Within strained cells' stresses (r2SCAN+rVV10), tetragonal Al2Te5 [I4/m, No. 87] (temperature: 300, bands: hse06, carriers: electrons, doping: 19) is found to have a longitudinal modulus C_L as entered in AMSET of 51 GPa.

Ag2ZnSiS4 [Pc] was studied in strained cells' stresses (r2SCAN), where its longitudinal modulus C_L as entered in AMSET equals 94 GPa.

Within strained cells' stresses (r2SCAN), trigonal InSiS3 [P-31m, No. 162] is found to have a longitudinal modulus C_L as entered in AMSET of 45 GPa.

Within strained cells' stresses (r2SCAN), orthorhombic Sc2Se2S [Fddd, No. 70] (temperature: 600, bands: hse06, carriers: electrons, doping: 19) is found to have a longitudinal modulus C_L as entered in AMSET of 104 GPa.

orthorhombic BiLa3O7 [Cmcm, No. 63] was studied in strained cells' stresses (r2SCAN), where its longitudinal modulus C_L as entered in AMSET equals 222 GPa.

Within strained cells' stresses (r2SCAN), rhombohedral AlBiO3 [R3c, No. 161] is found to have a longitudinal modulus C_L as entered in AMSET of 229 GPa.

tetragonal Ga4GeSb2Te [I-42m, No. 121] was studied in strained cells' stresses (r2SCAN+rVV10), where its longitudinal modulus C_L as entered in AMSET equals 99 GPa.

Within strained cells' stresses (r2SCAN+rVV10), cubic cesium auride (CsAu) [Fm-3m, No. 225] (temperature: 600, bands: hse06, carriers: electrons, doping: 19) is found to have a longitudinal modulus C_L as entered in AMSET of 17 GPa.

TlLaSe2 [R-3m] (temperature: 600, bands: hse06, carriers: holes, doping: 19) was studied in strained cells' stresses (r2SCAN+rVV10), where its longitudinal modulus C_L as entered in AMSET equals 70 GPa.

rhombohedral InScSe2 [R-3m, No. 166] (temperature: 600, bands: hse06, carriers: holes, doping: 19) was studied in strained cells' stresses (r2SCAN+rVV10), where its longitudinal modulus C_L as entered in AMSET equals 86 GPa.

Within strained cells' stresses (r2SCAN+rVV10), tetragonal GaCuSr2O3S [P4/nmm, No. 129] is found to have a longitudinal modulus C_L as entered in AMSET of 190 GPa.

monoclinic bismuth diselenide (BiSe2) [C2/m, No. 12] was studied in strained cells' stresses (r2SCAN+rVV10), where its longitudinal modulus C_L as entered in AMSET equals 52 GPa.

Within strained cells' stresses (r2SCAN+rVV10), tetragonal AlGaHgSe4 [I-4, No. 82] is found to have a longitudinal modulus C_L as entered in AMSET of 70 GPa.

chalcopyrite ZnSnP2 [I-42d] was studied in strained cells' stresses (r2SCAN), where its longitudinal modulus C_L as entered in AMSET equals 129 GPa.

tetragonal CuTeCl5 [P4/n, No. 85] was studied in strained cells' stresses (r2SCAN+U+rVV10), where its longitudinal modulus C_L as entered in AMSET equals 26 GPa.

Within strained cells' stresses (r2SCAN+rVV10), cubic Na3TeF [Pm-3m, No. 221] (temperature: 900, bands: hse06, carriers: electrons, doping: 19) is found to have a longitudinal modulus C_L as entered in AMSET of 68 GPa.

tetragonal Zn5Se4S [I-4, No. 82] (temperature: 900, carriers: holes, doping: 19) was studied in DFT (r2SCAN), where its longitudinal modulus C_L as entered in AMSET equals 109 GPa.